{"formula": "geikielite (MgTiO3)", "xc": "rev-vdW-DF2", "unit cell volume (hexagonal axes) [Å³]": 315.7, "number of atoms in the cell": 30}
{"formula": "CaB2Te4", "sg": "Cccm", "xc": "SevenNet-0 (machine-learned potential)", "unit cell volume [Å³]": 762.8, "number of atoms in the cell": 28}
{"formula": "lithium lanthanum aluminum telluride (Li2LaAlTe4)", "sg": "P2/m", "xc": "AM05", "cell volume V [Å³]": 220.3, "number of formula units Z": 1}
{"formula": "Sn3SiGe4", "sg": "Pm", "xc": "PET-OMat-S (machine-learned potential)", "unit cell volume (8 atoms) [Å³]": 223.0}
{"formula": "Ca3GeO5", "sg": "P-43m", "xc": "HSE06", "cell volume (9 atoms) [Å³]": 130.0, "volume per atom [Å³]": 14.44}
{"formula": "calcium aluminum oxide (CaAl2O4)", "sg": "P21/m", "xc": "r2SCAN", "cell volume [Å³]": 150.8, "number of formula units Z": 2}
{"formula": "LaMnSnF", "sg": "P4/nmm", "xc": "r2SCAN+rVV10", "unit-cell volume (8 atoms) [Å³]": 166.5}
{"formula": "BeInAlSiS6", "sg": "P31", "xc": "r2SCAN", "unit cell volume [Å³]": 629.4, "number of atoms in the cell": 30, "volume per atom [Å³]": 20.98}
{"formula": "BiSeO2", "sg": "Cm", "xc": "r2SCAN+rVV10", "unit cell volume [Å³]": 273.8, "number of atoms in the cell": 16, "volume per atom [Å³]": 17.11}
{"formula": "zinc indium chromium oxide (Zn3InCrO6)", "sg": "R3m", "xc": "PBE+U", "cell volume V (hexagonal axes) [Å³]": 408.9, "number of formula units Z": 3, "volume per atom [Å³]": 12.39}
{"formula": "PtTa2S4Se2", "sg": "C2/m", "xc": "r2SCAN+D3(BJ)", "unit cell volume [Å³]": 364.4, "number of atoms in the cell": 18}
{"formula": "strontium palladium silver antimonide (Sr2PdAg3Sb4)", "sg": "P-4m2", "xc": "r2SCAN+rVV10", "unit cell volume (10 atoms) [Å³]": 250.7, "volume per atom [Å³]": 25.07}
{"formula": "LiAl(SO3)2·10H2O", "sg": "P1", "xc": "r2SCAN+rVV10", "volume of the conventional unit cell [Å³]": 311.6, "number of atoms in the cell": 40, "volume per atom [Å³]": 7.790}
{"formula": "delafossite AgCoO2", "sg": "R-3m", "xc": "WC", "volume of the conventional unit cell (hexagonal axes, 12 atoms) [Å³]": 124.9}
{"formula": "BeCdSn4Zn2Te8", "sg": "P-1", "xc": "PET-OMAD-S (machine-learned potential)", "cell volume [Å³]": 423.4, "number of formula units Z": 1}
{"formula": "sodium lithium sulfide (NaLiS)", "sg": "P4/nmm", "xc": "HSE06", "unit-cell volume [Å³]": 104.5, "number of atoms in the cell": 6, "volume per atom [Å³]": 17.42}
{"formula": "α-AlF3", "sg": "R-3c", "xc": "PET-OMAD-S (machine-learned potential)", "conventional cell volume (hexagonal axes, Z = 6) [Å³]": 268.6}
{"formula": "yttrium palladium germanide (YPd3Ge2)", "sg": "P63/mmc", "xc": "r2SCAN", "unit-cell volume (12 atoms) [Å³]": 209.3}
{"formula": "AgCuAl", "sg": "Fmmm", "xc": "r2SCAN", "cell volume (Z = 8) [Å³]": 368.8, "volume per atom [Å³]": 15.37}
{"formula": "Hf2Co", "sg": "Fd-3m", "xc": "r2SCAN", "unit cell volume (Z = 32) [Å³]": 1712}
{"formula": "scandium gallium nitride (ScGaN2)", "sg": "R-3m", "xc": "rSCAN", "cell volume (hexagonal axes) [Å³]": 124.7, "number of formula units Z": 3}
{"formula": "scandium tungsten oxide (Sc3WO6)", "sg": "R3", "xc": "r2SCAN+U", "unit-cell volume (hexagonal axes, Z = 12) [Å³]": 1445}
{"formula": "Ge6S5Se", "sg": "P-3m1", "xc": "r2SCAN", "cell volume V [Å³]": 240.5, "number of formula units Z": 1}
{"formula": "Ba4Zn2AsPBi2", "sg": "Cm", "xc": "PBE", "unit-cell volume (20 atoms) [Å³]": 685.6, "volume per atom [Å³]": 34.28}
{"formula": "scandium indium nitride (ScInN2)", "sg": "C2/m", "xc": "PET-MAD-S 1.6 (machine-learned potential)", "unit cell volume [Å³]": 286.1, "number of atoms in the cell": 24}
{"formula": "Mg2SiGeN4", "sg": "Pc", "xc": "r2SCAN", "unit-cell volume [Å³]": 178.5, "number of atoms in the cell": 16}
{"formula": "BaMg4Ga2Si", "sg": "P4/mmm", "xc": "HSE06", "volume of the unit cell (Z = 1) [Å³]": 192.6}
{"formula": "lanthanum yttrium oxide (La3Y13O24)", "sg": "P1", "xc": "r2SCAN", "conventional cell volume (Z = 1) [Å³]": 622.0}
{"formula": "Na7Cu2Ag2TlAs4", "sg": "Cm", "xc": "r2SCAN+rVV10", "cell volume V (32 atoms) [Å³]": 695.4}
{"formula": "trilayer nickelate La4Ni3O8", "xc": "r2SCAN+U", "cell volume (Z = 2) [Å³]": 415.8}
{"formula": "cesium chromium oxide (CsCrO2)", "sg": "Pna21", "xc": "r2SCAN+U+rVV10", "conventional cell volume (Z = 4) [Å³]": 291.0}
{"formula": "intermetallic ZrGa3", "sg": "I4/mmm", "xc": "PBE", "cell volume V [Å³]": 140.7, "number of atoms in the cell": 8}